First-principles data

We ran r²SCAN on a Co interstitial (Co_i) in GaCo8 in I4/mmm and found that its ΔV_rel(Co_i) is 17.5 Å^3 and its Δμ_tot of the cell upon incorporation of a single Co atom is 2 Bohr magnetons.